Calculated properties

r²SCAN run on YPt3P (I4mm) finished: energy above the convex hull = 0.0 meV/atom, E_coh per atom = 6.01 eV atom⁻¹, density of states at the Fermi energy = 0.35 per eV per atom, γ_bare = 4.15 mJ/(mol K²), mass density = 13.52 g/cc, SOC-corrected formation energy = -1.078 eV atom⁻¹
PBEsol+DMFT run on Li2Ni3As (R-3m) finished: γ_el = 10.596 mJ/(mol K²)
PBEsol+DMFT run on CrCo (Pmma), (001) surface, 4.3 Å film finished: γ_el = 22.82 mJ/(mol K²)
PBEsol+DMFT run on Ta3Nb3W4Mo4 (Cmmm) finished: γ_el = 18.90 mJ/(mol K²)
r²SCAN run on Ti2FeNiIr2Al2 (P-4m2) finished: energy above the convex hull = 0.0 meV/atom, E_coh per atom = 5.84 eV atom⁻¹, density of states at the Fermi energy = 0.41 per eV per atom, γ_bare = 7.76 mJ/(mol K²), mass density = 10.03 g/cc, SOC-corrected formation energy = -0.820 eV atom⁻¹
r²SCAN run on V5Fe4P4 (I4/m) finished: energy above the convex hull = 51 meV/atom, E_coh per atom = 4.92 eV atom⁻¹, density of states at the Fermi energy = 0.42 per eV per atom, γ_bare = 12.9 mJ/(mol K²), mass density = 6.32 g/cc
r²SCAN+rVV10 run on amorphous Sb31Ge7S50Se12 (remark: a learned potential made the glass) finished: vibrational entropy at 300 K = 4.46 k_B per atom, ZPE = 32.6 meV/atom
PBEsol+DMFT run on Mo2GaC MAX phase (P63/mmc), +4.5% shear strain between [1-100] and [11-20] finished: γ_el = 6.196 mJ/(mol K²)
r²SCAN run on V6RhSi (Pm-3) finished: energy above the convex hull = 23 meV/atom, E_coh per atom = 5.18 eV atom⁻¹, density of states at the Fermi energy = 1.14 per eV per atom, γ_bare = 21.52 mJ/(mol K²), mass density = 6.93 g/cc
r²SCAN run on Sr3CuAg2 (Pnma) finished: energy above the convex hull = 25 meV/atom, E_coh per atom = 2.70 eV atom⁻¹, density of states at the Fermi energy = 0.49 per eV per atom, γ_bare = 6.96 mJ/(mol K²), mass density = 4.85 g/cc
r²SCAN+rVV10 run on a-As27Si6Te49S18 (remark: a learned potential made the glass) finished: vibrational entropy at 300 K = 5.15 k_B per atom, ZPE = 27.5 meV/atom
a learned potential, harmonic, at constant volume, without any electrons' part, on a structure that the potential relaxed and DFT didn't run on Mg2HgSe3 (Cc) finished: harmonic vibrational heat capacity at T = 298 K using a machine-learning force field (MLFF) = 139.8 J/(mol K)
r²SCAN run on MoIrGa (I4mm) finished: energy above the convex hull = 85 meV/atom, E_coh per atom = 5.50 eV atom⁻¹, density of states at the Fermi energy = 0.66 per eV per atom, γ_bare = 4.65 mJ/(mol K²), mass density = 13.65 g/cc, SOC-corrected formation energy = -0.287 eV atom⁻¹
PBEsol+DMFT run on NbVN2 (Pmm2), 2 + 2 superlattice finished: γ_el = 2.064 mJ/(mol K²)
r²SCAN run on YSc5Al4 (P4/mmm) finished: energy above the convex hull = 55 meV/atom, E_coh per atom = 4.23 eV atom⁻¹, density of states at the Fermi energy = 0.61 per eV per atom, γ_bare = 14.4 mJ/(mol K²), mass density = 3.31 g/cc
r²SCAN, harmonic, at constant volume run on ScNiH4 (Cmc21) finished: r2SCAN harmonic phonon heat capacity at 298 K = 69.6 J/(mol K)
r²SCAN+U+rVV10 run on In2CrTiF8 (P-1) finished: entropy of lattice vibrations at 50 K = 43 J/(mol K), entropy of lattice vibrations at 100 K = 116 J/(mol K), entropy of lattice vibrations at 200 K = 245 J/(mol K), entropy of lattice vibrations at 298 K = 341 J/(mol K), entropy of lattice vibrations at 600 K = 533 J/(mol K), entropy of lattice vibrations at 1000 K = 682 J/(mol K)
PBEsol+DMFT run on Ni3Bi2Te2 (C2/m) finished: γ_el = 12.117 mJ/(mol K²)
PET-OMat, harmonic, at constant volume, on a structure that the potential relaxed and DFT didn't run on Ti2CuSn (I4/mmm) finished: harmonic vibrational heat capacity at T = 298 K using a machine-learning force field (MLFF) = 94.4 J/(mol K)
r²SCAN+rVV10 run on a-Sb19Ge12Te38Se31 (remark: a learned potential made the glass) finished: vibrational entropy at 300 K = 5.58 k_B per atom, ZPE = 21.3 meV/atom
r²SCAN run on RhSbS (Pca21) finished: entropy of lattice vibrations at 50 K = 4.8 J/(mol K), entropy of lattice vibrations at 100 K = 21.9 J/(mol K), entropy of lattice vibrations at 200 K = 56.7 J/(mol K), entropy of lattice vibrations at 298 K = 82.5 J/(mol K), entropy of lattice vibrations at 600 K = 132.0 J/(mol K), entropy of lattice vibrations at 1000 K = 169.5 J/(mol K)
r²SCAN run on Sc2IrGa3 (Fmmm) finished: energy above the convex hull = 71 meV/atom, E_coh per atom = 4.73 eV atom⁻¹, density of states at the Fermi energy = 0.41 per eV per atom, γ_bare = 5.76 mJ/(mol K²), mass density = 7.92 g/cc, SOC-corrected formation energy = -0.781 eV atom⁻¹
r²SCAN+U+rVV10 run on CsVI3 (P63/mmc) finished: entropy of lattice vibrations at 50 K = 63.5 J/(mol K), entropy of lattice vibrations at 100 K = 128.0 J/(mol K), entropy of lattice vibrations at 200 K = 206.5 J/(mol K), entropy of lattice vibrations at 298 K = 254.5 J/(mol K), entropy of lattice vibrations at 600 K = 341.0 J/(mol K), entropy of lattice vibrations at 1000 K = 404.5 J/(mol K)
r²SCAN run on La7Mg3Rh2 (Cm) finished: energy above the convex hull = 8 meV/atom, E_coh per atom = 4.01 eV atom⁻¹, density of states at the Fermi energy = 0.88 per eV per atom, γ_bare = 25.0 mJ/(mol K²), mass density = 5.76 g/cc
r²SCAN run on zirconium molybdate (ZrMo2O8) (C2/c) finished: heat capacity at constant volume (50 K) = 32 J/(mol K), heat capacity at constant volume (100 K) = 84 J/(mol K), heat capacity at constant volume (200 K) = 157 J/(mol K), heat capacity at constant volume (298 K) = 198 J/(mol K), heat capacity at constant volume (600 K) = 248 J/(mol K), heat capacity at constant volume (1000 K) = 264 J/(mol K) [measured: ZrMo2O8 (cubic, Pa-3): heat capacity 210.06 J/(mol K) (298.15 K)]
r²SCAN run on Ti5Pt6Al (Cmmm) finished: energy above the convex hull = 28 meV/atom, E_coh per atom = 6.09 eV atom⁻¹, density of states at the Fermi energy = 0.56 per eV per atom, γ_bare = 15.8 mJ/(mol K²), mass density = 13.05 g/cc, SOC-corrected formation energy = -0.983 eV atom⁻¹
r²SCAN run on Y2Co2Zn (Immm) finished: energy above the convex hull = 55 meV/atom, E_coh per atom = 4.01 eV atom⁻¹, density of states at the Fermi energy = 0.56 per eV per atom, γ_bare = 6.65 mJ/(mol K²), mass density = 6.44 g/cc
PBEsol+DMFT run on Ti3MnPd4 (P4/mmm), -1.6% biaxial strain in the (001) plane finished: γ_el = 13.296 mJ/(mol K²)
r²SCAN+rVV10 run on Tl2CN2 (P-1) finished: heat capacity at constant volume (50 K) = 46.5 J/(mol K), heat capacity at constant volume (100 K) = 69.5 J/(mol K), heat capacity at constant volume (200 K) = 87.5 J/(mol K), heat capacity at constant volume (298 K) = 96.5 J/(mol K), heat capacity at constant volume (600 K) = 110.0 J/(mol K), heat capacity at constant volume (1000 K) = 117.5 J/(mol K)
r²SCAN run on Ti2Au6Zn (C2/m) finished: energy above the convex hull = 39 meV/atom, E_coh per atom = 3.83 eV atom⁻¹, density of states at the Fermi energy = 0.41 per eV per atom, γ_bare = 8.73 mJ/(mol K²), mass density = 14.77 g/cc, SOC-corrected formation energy = -0.374 eV atom⁻¹
PBEsol+DMFT run on Co3NiAl4 (Im-3m), on the lattice of Co3PtAl4 finished: γ_el = 28.280 mJ/(mol K²)
r²SCAN run on Au-doped Ag3Sn (Au on 7/18 Ag sites) finished: ΔV/V on formation from the elements = -5.21 %, formation energy (E_form) = -0.0602 eV/atom, formation energy relative to competing phases = 0.036 eV/atom